Computed values

We ran DFT-PBE on VO (space group R-3m) and found that its unit cell volume (hexagonal axes, Z = 3) is 57.90 Å³ and its volume per atom is 9.650 Å³.

When AgCu₄Pt (space group F4̄3m, No. 216) is calculated with DFT-r2SCAN, the volume of the unit cell (24 atoms) is 312.4 Å³.

When Bi3Se4 (space group R-3m) is calculated with PBE+D3(BJ), the unit cell volume (hexagonal axes, Z = 3) is 594.6 Å³.

When Ga₂Te₄Zn (space group C2, No. 5) is calculated with DFT-PBE, the cell volume V (14 atoms) is 440.8 Å³.

When MoSi2-type Ti2Pd (space group I4/mmm) is calculated with DFT (LDA), the unit-cell volume is 90.45 Å³ and the number of formula units Z is 2.

We ran PET-MAD-S 1.6 (machine-learned potential) on θ-CuGa₂ and found that its unit cell volume (Z = 1) is 45.55 Å³.

When CrI2Cl (space group C2/m) is calculated with r2SCAN+U+rVV10, the cell volume (Z = 4) is 503.2 Å³.

When Ag2SiSe3 (space group Imm2) is calculated with DFT-r2SCAN, the conventional cell volume (12 atoms) is 295.9 Å³.